Simulation summary

Ca3MgSn intermetallic (Cmcm, orthorhombic) by r²SCAN → cell volume per atom 30.5 A^3/atom
TaAu (Pmmn) by r²SCAN → cell volume per atom 17.5 A^3/atom
Hf2N2Te (Immm) by r²SCAN → cell volume per atom 19.0 A^3/atom
stannite Cu2HgSnS4 by r2SCAN+rVV10 → cell volume per atom 21.0 A^3/atom